Computed values

lanthanum(III) sulfide in Cmc21 was studied in r2SCAN+rVV10, where its volume of the conventional unit cell (20 atoms) equals 508.8 Å³ and its volume per atom equals 25.44 Å³.
Cd3ZnSe4 in I-42m was studied in LDA, where its volume of the conventional unit cell equals 415.5 Å³ and its number of formula units Z equals 2.
CsAg3S2 in C2/m was studied in PET-OMAD-S+D3(BJ) (machine-learned potential), where its volume of the conventional unit cell equals 519.1 Å³ and its number of formula units Z equals 4.
Cs2TlVSe4 in I-42m was studied in PET-OMAD-S+D3(BJ) (machine-learned potential), where its volume of the conventional unit cell equals 505.7 Å³, its number of formula units Z equals 2 and its volume per atom equals 31.61 Å³.